NaPb4Ta3O12 (Im-3m, No. 229); MN12-SX; calculated E_gap: 3.63 eV
Cs2LaAgI6 (P-3m1); HSE06; average volume per atom: 47.1 Å³ per atom
cubic GdSb(100)/hexagonal ZrB2(10-11) stack; r2SCAN+rVV10; ideal work of separation: 1.61 J m⁻²; minimum distance across the interface d_min: 2.39 Å; contact potential: -0.04 eV
RbZnAuS2 (Cmme); r2SCAN+rVV10; E_above_hull: 9 meV per atom; atomization energy per atom: 3.39 eV atom⁻¹; mass per unit volume: 5.62 g cm⁻³; formation energy per atom including spin-orbit coupling: -0.885 eV atom⁻¹
CoGa4 (R-3m, No. 166); r2SCAN; σ_abs/V for a small spherical nanoparticle in water at λ = 400–700 nm: 9.6 μm²/μm³; σ_abs/V for a small spherical nanoparticle in water at λ = 700–1350 nm: 3.5 μm²/μm³
MgSiAsP (I212121); r2SCAN + spin-orbit coupling; intrinsic σ/τ along the a axis at 900 K: 0.00037 ×10¹⁸ per Ω m s; intrinsic b-axis conductivity normalised by the relaxation time τ at 900 K: 0.00038 ×10¹⁸ per Ω m s; σc/τ (undoped, 900 K): 0.00039 ×10¹⁸ per Ω m s
CaFe2O4-type BaDy2S4, T = 600 K; r2SCAN+rVV10; κL: 1.8 W/m·K; isotopically pure lattice thermal conductivity: 1.8 W/m·K; phonon thermal conductivity κph in grains of size 100 nm: 1.4 W/m·K; lattice contribution to the thermal diffusivity: 1.1 mm²/s; CV: 1.60 MJ/(m³ K); heat-capacity-weighted anharmonic phonon linewidth as a percentage of frequency: 3.8
Rb3Ag2FeCl9 (P-3m1, No. 164); r2SCAN+U+rVV10; enthalpy of formation: -1.43 eV atom⁻¹
CoNi2In3 (P4/mmm); r2SCAN+SOC; density of states within about 0.2 eV of the Fermi energy: 0.454 states/eV per atom; highest spin moment of any atom: 1.304 μB; magnitude of the largest atomic orbital magnetic moment: 0.052 μB
Cs2Cu2Si8O19 (P21/m); r2SCAN+U; calculated Eg (direct): 2.99 eV
Hf3Ni8Cu (R3m, No. 160); r2SCAN; CIELAB lightness: 83; CIE 1976 a* coordinate: 1; yellowness (b*): 5; C* (CIELAB color): 5
alpha-osmium tetraphosphide; r2SCAN; C46: 31.3 GPa
Sr8Co3Ga4CrAs4O12 (P-42m, No. 111); r2SCAN; rigidity modulus: 58 GPa; elastic modulus (E): 145 GPa
Sc2ZnIn (Fm-3m, No. 225); r2SCAN; imaginary part of the dielectric constant due to interband transitions at 3 eV: 12; imaginary part of the dielectric constant due to interband transitions at 5 eV: 8.5
CZTS (I-4, No. 82); r2SCAN; ab-plane effective electron mass: 0.14 m0; electron effective mass along the c axis: 0.14 m0
La3In5S12 (Ia-3d); r2SCAN+rVV10; E_above_hull: 6 meV per atom; atomization energy per atom: 4.58 eV atom⁻¹; mass per unit volume: 4.58 g cm⁻³